DFT results

| Formula | Symmetry | Theory | Result |
|---|---|---|---|
| LaY2Ag2Al7 | R-3m | r2SCAN meta-GGA | V_zz at the Ag nucleus -3.55 ×10²¹ V/m²; silver electric field gradient (EFG) asymmetry parameter 0.00 |
| tetragonal HfCuAg | #129 | r2SCAN meta-GGA | magnetization 0.080 T; spin polarization P at the Fermi energy 0.0 % |